First-principles data

compound, symmetry, functional, remark, result
TiNb₄Mo₃, "R3̄m, no. 166", DFT-r2SCAN, -, total magnetic moment 0.00 μB/formula unit
ThSnF8, P4bm, r²SCAN+rVV10, -, total magnetic moment per formula unit 0.00 μ_B
FeZnO2, C2/m, DFT-PBEsol, not the ground state, net magnetic moment 0.00 μB/formula unit
GdAu6Si2, P4/mmm, DFT-PBEsol, other calculations of this phase find no net moment, total magnetic moment 6.96 μB per formula unit
CrCoRuGe, "F4̄3m, no. 216", DFT-r2SCAN, -, total spin moment 3.03 μB/formula unit
α-ZrSi, Pnma, DFT-r2SCAN, -, magnetic moment 0.00 μB/formula unit
RaWO₄, "I4₁/amd, no. 141", DFT-r2SCAN, -, magnetic moment per formula unit 0.00 μB
Sr₄Hf₃Si(BO₃)₈, "P1̄, no. 2", r²SCAN+rVV10, -, magnetic moment 0.00 μB/formula unit
HgBS, "P3̄m1, no. 164", r²SCAN+rVV10, -, total spin moment per formula unit 0.00 μB
Hf₆AlP₂, "Pnnm, no. 58", r²SCAN+rVV10, -, magnetic moment 0.00 μB per formula unit
LaCo₄Sn₃Sb₉, "R3, no. 146", r²SCAN+rVV10, -, total spin moment per formula unit 0.00 μB
Na₃Mn₂BiO₆, "C2/m, no. 12", PBEsol+SOC, -, magnetic moment 0.00 μB/formula unit
Fe₂Rh₅Pd, "I4/mmm, no. 139", DFT-PBEsol, -, net magnetic moment 0.00 μB/formula unit
Pt₃Ir₂Co, "Cmmm, no. 65", DFT (LDA), another spin order may be lower, total magnetic moment 2.30 μB/formula unit
CdZr(AsO₄)₂, "C2/m, no. 12", DFT-r2SCAN, -, net magnetisation 0.00 μB per formula unit
Ti5NbMo4Co2, I4/mmm, r²SCAN+rVV10, another spin order may be lower, total spin moment per formula unit 0.78 μB
ThCoIn₅, "P4/mmm, no. 123", DFT-PBE, -, total magnetic moment per formula unit 0.00 μB
La₆MgSi₂, "Immm, no. 71", DFT-r2SCAN, -, net magnetisation 0.82 μB per formula unit
KGaSnO₄, "Pmc2₁, no. 26", DFT-r2SCAN, -, total magnetic moment per formula unit 0.00 μB
GdRu₄Sb₁₂, "Im3̄, no. 204", PBE+U, another spin order may be lower, total spin moment per formula unit 6.90 μB
Mg₂MnPN₄, "Fmm2, no. 42", DFT-PBEsol, -, magnetic moment 0.00 μB/formula unit
Sr₄Ru₂O₉, "P321, no. 150", DFT-r2SCAN, -, magnetic moment 0.00 μB per formula unit
Cs₂SrMgF₆, "Fm3̄m, no. 225", DFT-PBE, -, total magnetic moment 0.00 μB/formula unit
Re₂B₂C, "P6₃/mmc, no. 194", DFT-r2SCAN, -, net magnetisation 0.00 μB per formula unit